DFT-r2SCAN run on Ir2ScZn in P4/mmm finished: unscreened Drude plasma energy = 5.23 eV, minimum unscreened plasma energy over polarizations = 4.33 eV, lowest-energy plasmon = 13.26 eV, plasmonic quality factor −ε1/ε2 at 633 nm = 0.40, fraction of incident sunlight absorbed by an opaque specimen = 38 %, visible light transmittance of a 10 nm film = 27 %